Formula & Space group & Theory & Result \\
\hline
Fe$_{3}$Ag$_{2}$Co$_{3}$Ga$_{2}$ & P4mm, no. 99 & DFT (PBE) & volume of the conventional unit cell 134.9 Å³; number of atoms in the cell 10 \\
Ir$_{4}$SO$_{3}$Cl$_{4}$ & P3m1, no. 156 & r2SCAN+D3(BJ) & volume of the conventional unit cell (12 atoms) 193.2 Å³; volume per atom 16.10 Å³ \\